Computed values

crystal  symmetry  theory  result
BaAgAu$_{2}$Zn  I-4m2, no. 119  r²SCAN  volume of the unit cell 237.1 Å³; number of atoms in the cell 10; volume per atom 23.71 Å³
KLiZrN2  P-4m2  PBE  conventional cell volume (Z = 1) 89.40 Å³
Bi$_{2}$SeO$_{6}$  Cmce, no. 64  r²SCAN  volume of the unit cell (36 atoms) 448.8 Å³; volume per atom 12.47 Å³
Sb$_{3}$AsTe$_{6}$  P2$_{1}$/m, no. 11  r²SCAN  conventional cell volume (Z = 2) 706.8 Å³; volume per atom 35.34 Å³
ReMo$_{2}$S$_{5}$Te  Cm, no. 8  HSE06+D3(BJ)  unit cell volume (Z = 2) 314.8 Å³
AgInS$_{2}$  P6$_{3}$mc, no. 186  r²SCAN  cell volume V (8 atoms) 173.5 Å³
HfVSi  Fmmm, no. 69  MACE-MPA-0 (machine-learned potential)  unit cell volume 380.9 Å³; number of atoms in the cell 24
ordered Sn$_{0.5}$Si$_{0.25}$Ge$_{0.25}$  Imm2, no. 44  HSE12  cell volume V 442.4 Å³; number of atoms in the cell 16
InGaAl2Sb4  P-42m  MS0  unit cell volume 245.5 Å³; number of formula units Z 1
K2NiF4-type Rb$_{2}$ZnF$_{4}$  I4/mmm, no. 139  r²SCAN  cell volume V 233.4 Å³; number of atoms in the cell 14; volume per atom 16.67 Å³
CsBrO$_{4}$  I4$_{1}$/amd, no. 141  r²SCAN  cell volume (24 atoms) 485.8 Å³
LuCo$_{2}$SnGe  I4mm, no. 107  PBE  unit-cell volume 173.2 Å³; number of atoms in the cell 10
GaB$_{3}$P$_{4}$  P-43m, no. 215  revTPSS  cell volume 109.0 Å³; number of atoms in the cell 8
AgCu$_{2}$Sn  Pm, no. 6  PET-OMAD-S (machine-learned potential)  volume of the conventional unit cell (8 atoms) 122.7 Å³
B19 AuCd  -  HSE12  unit cell volume 75.51 Å³; number of formula units Z 2
Ba$_{3}$SrPb$_{3}$Si  Imm2, no. 44  r²SCAN  unit cell volume 608.3 Å³; number of formula units Z 2; volume per atom 38.02 Å³